Computed values

Crystal  Space group  Functional  Density [g/cm³]  Energy above competing phases [meV/atom]
calcium ferrate(IV) (CaFeO$_3$)  P2$_1$/m  r²SCAN+U  4.46  81
(AsCl4)(BrCl2)  P-421m  r²SCAN+D4  2.46  13